First-principles data

Formula & Method & Minimum distance across the interface d$_{min}$ [Å] & Interface dipole barrier [eV] \\
\hline
tantalum diarsenide (20$\bar{1}$) (C2/m) deposited on cadmium silicon arsenide (110) (I$\bar{4}$2d) & r²SCAN+rVV10 & 2.51 & 0.76 \\